{"formula": "NbMo2Pt2Al6", "sg": "Cm", "xc": "PBEsol", "unit-cell volume [Å³]": 334.8, "number of formula units Z": 2}
{"formula": "ScNbMoGa", "sg": "P4mm", "xc": "HISS", "unit-cell volume (4 atoms) [Å³]": 70.27}